Q: What does r2SCAN give for Mo₆W (space group No. 12) (under biaxial strain of +1.6% in the (001) plane)?
A: The lattice constant a is 18.42 Å, the lattice constant b is 4.535 Å, the lattice constant c is 2.697 Å, the density is 11.25 g/cm³, the mean distance to the nearest neighbour is 2.697 Å and the shortest distance from W to its first shell of neighbours is 2.697 Å.

Q: What does PBEsol give for a (11-20) film of AlAg₂Ba (slab thickness of about 11 Å, surface indexed in the ordered cell)?
A: The lattice constant a is 6.316 Å, the lattice constant b is 7.793 Å, the mean distance to the nearest neighbour is 2.830 Å and the height between the outermost atoms is 9.301 Å.